DFT results

Q: What does r2SCAN give for orthorhombic BaSr₃Ca₂ [Cmcm, #63]?
A: The volume of the unit cell is 1278 Å³, the number of atoms in the cell is 24 and the volume per atom is 53.23 Å³.

Task: estimate the PBEsol result for orthorhombic Zr₃NbTi₂Ge₄ [Amm2, #38].
Answer: volume of the unit cell (20 atoms) 349.2 Å³ and volume per atom 17.46 Å³

Q: What does LDA give for Hf2Ag5Au3 [Amm2]?
A: The volume of the unit cell is 342.0 Å³ and the number of formula units Z is 2.

Task: estimate the HISS result for orthorhombic Hf₂SiGe [Pmn2₁, #31].
Answer: volume of the unit cell 139.0 Å³ and number of formula units Z 2